DFT results

| crystal | space group | case | functional | average distance between Y and its 6 nearest neighbours [Å] |
|---|---|---|---|---|
| orthorhombic Y2La2GePTe2 | Cmmm | superlattice with 3/3 periodicity | r²SCAN | 3.042 |